First-principles data

Measurements on unstrained CdS (zincblende, F-43m) find a band gap of 2.4 eV (300 K, direct). zinc-blende CdS (F-43m) (+2.25% shear strain between [001] and [110]) was studied in r2SCAN, where its calculated smallest direct gap equals 1.497 eV.
C₂H₂N₂S₂ (#61) (under 4.5 GPa) was studied in GW (G0W0 from r²SCAN) (remark: doubtful: the cells may differ in a second way, such as a distortion that only some of them made, so their differences needn't come from the stated change), where its calculated smallest direct gap equals 4.487 eV.